B2CS (I-42d, tetragonal) by DFT (PBEsol) → volume of the conventional unit cell 139.3 Å³, number of atoms in the cell 16
MgSc2GeO6 (R3, rhombohedral) by DFT (r2SCAN) → cell volume (hexagonal axes, 30 atoms) 317.7 Å³